Simulation summary

| Crystal | Space group | Functional | rms displacement of F along the a axis at 298 K [Å] | r.m.s. amplitude of vibration of fluorine parallel to the b axis at 298 K [Å] | rms displacement of F along c at 298 K [Å] |
|---|---|---|---|---|---|
| Cs2LuF5 | C2/m | r²SCAN | 0.156 | 0.164 | 0.161 |